At the LDA level, Sc3As2S (Immm) shows a softest optical mode frequency at q = 0 (negative if unstable) of 114.4 1/cm.
At the PBEsol level, orthorhombic TaSi$_2$ (tantalum disilicide) (Cmcm, orthorhombic) shows a softest optical mode frequency at q = 0 (negative if unstable) of 70.24 1/cm.
According to r2SCAN, rhombohedral Pb$_2$Cd$_3$MgO$_8$ (R$\bar{3}$m, rhombohedral) has a softest optical mode frequency at q = 0 (negative if unstable) of 70.01 1/cm.
According to PBEsol, cadmium gallium oxide spinel has a softest optical mode frequency at q = 0 (negative if unstable) of 129.1 1/cm.
At the r2SCAN level, trigonal HfTlRbF$_6$ (P312, trigonal) shows a softest optical mode frequency at q = 0 (negative if unstable) of -35.61 1/cm, an ε$_∞$ (isotropic average) of 2.145, a zero-frequency electronic refractive index (directional average) of 1.465 and a birefringence n$_∥$ − n$_⊥$ relative to the optic axis of -0.080.
According to rVV10, orthorhombic SeO$_2$ (selenious anhydride) (Pmc2$_1$, orthorhombic) (+3% uniaxial strain along [010], other dimensions held) has a softest optical mode frequency at q = 0 (negative if unstable) of 27.67 1/cm.
At the HSE06 level, orthorhombic Bi$_6$Ca$_4$O$_{13}$ (Amm2, orthorhombic) (at 15 GPa) shows a softest optical mode frequency at q = 0 (negative if unstable) of 60.18 1/cm.
According to PET-OMat-S (machine-learned potential), orthorhombic Co$_2$MnCrZr$_2$ (Cmcm, orthorhombic) has a softest optical mode frequency at q = 0 (negative if unstable) of 69.45 1/cm.
According to PET-OMat-S (machine-learned potential), HgZn3SSe3 (Cm) has a softest optical mode frequency at q = 0 (negative if unstable) of 29.17 1/cm.
At the optPBE-vdW level, tetragonal Sn$_2$LaMg (P4/mmm, tetragonal) shows a softest optical mode frequency at q = 0 (negative if unstable) of 62.66 1/cm.
According to PET-OMAD-S (machine-learned potential), galena (lead monosulfide) (+1% biaxial strain in the (111) plane) has a softest optical mode frequency at q = 0 (negative if unstable) of 60.52 1/cm.
At the r2SCAN level, cubic SnTaBa$_2$O$_6$ (Fm$\bar{3}$m, cubic) shows a softest optical mode frequency at q = 0 (negative if unstable) of -81.05 1/cm.
According to PBEsol, monoclinic Hg$_5$S$_2$SeTe$_2$ (C2/m, monoclinic) (on the lattice of Sn5S2SeTe2) has a softest optical mode frequency at q = 0 (negative if unstable) of -74.43 1/cm.
At the PBEsol level, monoclinic HgKTe (C2/m, monoclinic) shows a softest optical mode frequency at q = 0 (negative if unstable) of 40.32 1/cm.
According to HSEsol, Al4N3P (Pmm2) has a softest optical mode frequency at q = 0 (negative if unstable) of 171.7 1/cm.
According to vdW-DF2, Cu2SnBr6 (R-3) (at 8 GPa) has a softest optical mode frequency at q = 0 (negative if unstable) of 31.67 1/cm.
At the HISS level, tetragonal InWV$_2$ (P4/mmm, tetragonal) (remark: doubtful: a missing or small moment may come from starting with too little spin, or none) shows a softest optical mode frequency at q = 0 (negative if unstable) of 116.6 1/cm.
At the r2SCAN level, Ti2InC (P63/mmc) (-0.75% uniaxial strain along [0001]) shows a softest optical mode frequency at q = 0 (negative if unstable) of 68.76 1/cm.
At the MACE-MPA-0 (machine-learned potential) level, tetragonal AgRu$_8$ (I4/mmm, tetragonal) shows a softest optical mode frequency at q = 0 (negative if unstable) of 95.45 1/cm.
According to rVV10, ZrSSe (P21/m) (-0.75% biaxial strain in the (100) plane) has a softest optical mode frequency at q = 0 (negative if unstable) of 64.29 1/cm.
At the PBEsol level, orthorhombic Pd$_3$Rb$_2$Se$_4$ (Fmmm, orthorhombic) shows a softest optical mode frequency at q = 0 (negative if unstable) of 53.43 1/cm.
At the PBEsol level, monoclinic Hg$_4$SSe$_3$ (Cm, monoclinic) shows a softest optical mode frequency at q = 0 (negative if unstable) of 19.04 1/cm.
According to PBEsol, IrPdCuGa (F-43m) has a softest optical mode frequency at q = 0 (negative if unstable) of 147.7 1/cm, an e-ph coupling constant of 0.116 and an electronic MFP λ$_e$ (T = 300 K) of 30.27 nm.
According to optB88-vdW, Sc2PN (P4/mmm) (at 3 GPa) has a softest optical mode frequency at q = 0 (negative if unstable) of -145.3 1/cm.
At the PBEsol level, orthorhombic Al$_5$As$_3$Se$_3$ (Pmm2, orthorhombic) shows a softest optical mode frequency at q = 0 (negative if unstable) of 45.40 1/cm.
At the r2SCAN level, orthorhombic TeO$_2$ (tellurium(IV) oxide) (Fdd2, orthorhombic) shows a softest optical mode frequency at q = 0 (negative if unstable) of 143.8 1/cm, a direction-averaged lattice contribution to the thermal conductivity at room temperature of 7.257 W/mK and an orientation-averaged phonon thermal conductivity at room temperature for isotopically pure material of 7.320 W/mK. When TeO2 (paratellurite, P41212) is measured, the thermal conductivity is 3 W/(m K) (single crystal).
According to r2SCAN+D3(BJ), trigonal Al$_2$Cd$_2$S$_2$Se$_3$ (P$\bar{3}$m1, trigonal) (on the lattice of Mg2Al2S2Se3) has a softest optical mode frequency at q = 0 (negative if unstable) of 40.31 1/cm.
At the PET-OMat-S (machine-learned potential) level, Ti2N (P-3m1) (on the lattice of Hf2N) shows a softest optical mode frequency at q = 0 (negative if unstable) of 181.0 1/cm.
According to Hartree-Fock, tetragonal Ag$_2$BaO$_2$ (I4$_1$/amd, tetragonal) has a softest optical mode frequency at q = 0 (negative if unstable) of -75.00 1/cm.
At the PBEsol level, rhombohedral Ga$_5$P$_2$AsSb$_2$ (R3m, rhombohedral) shows a softest optical mode frequency at q = 0 (negative if unstable) of 35.28 1/cm, a direction-averaged lattice contribution to the thermal conductivity at room temperature of 16.12 W/mK, a κ$_L$ perpendicular to c at room temperature of 18.63 W/mK, a c-axis phonon thermal conductivity κ$_{ph}$ at room temperature of 11.09 W/mK and an orientation-averaged phonon thermal conductivity at room temperature for isotopically pure material of 16.43 W/mK.
According to rev-vdW-DF2, monoclinic InPTe (C2/m, monoclinic) (remark: doubtful: differences from other cells or methods may come from unequal k-meshes, smearings or other settings) has a softest optical mode frequency at q = 0 (negative if unstable) of -52.14 1/cm.
According to r2SCAN, rhombohedral Sr$_2$NCl (strontium nitride chloride) (R$\bar{3}$m, rhombohedral) has a softest optical mode frequency at q = 0 (negative if unstable) of 108.5 1/cm, a direction-averaged lattice contribution to the thermal conductivity at room temperature of 4.257 W/mK, a κ$_L$ perpendicular to c at room temperature of 5.163 W/mK, a c-axis phonon thermal conductivity κ$_{ph}$ at room temperature of 2.446 W/mK and an orientation-averaged phonon thermal conductivity at room temperature for isotopically pure material of 4.340 W/mK.